DFT results

[PET-MAD-S 1.6 (machine-learned potential)] MoWO6 (space group P4/n): unit-cell volume (16 atoms) = 218.7 Å³
[r²SCAN+D4] C2Se2Cl4 (space group C2/m): unit-cell volume (Z = 2) = 440.0 Å³
[HSE12s] ZrHfZn4 (space group F-43m): conventional cell volume = 406.7 Å³, number of atoms in the cell = 24, volume per atom = 16.95 Å³
[r²SCAN] quartz (SiO2) (space group P3221): unit cell volume (9 atoms) = 113.9 Å³
[r²SCAN+rVV10] HgZnTe2 (space group R3m): unit-cell volume (hexagonal axes) = 375.8 Å³, number of formula units Z = 3, volume per atom = 31.32 Å³
[PBEsol] Al6AsP2Sb3 (space group C2/m): volume of the unit cell (Z = 2) = 471.8 Å³, volume per atom = 19.66 Å³
[r²SCAN] MnZnAs (space group P4/nmm): volume of the unit cell (6 atoms) = 96.72 Å³, volume per atom = 16.12 Å³
[SevenNet-0 (machine-learned potential)] Ti2CuAl (space group P4/mmm): unit cell volume (8 atoms) = 121.9 Å³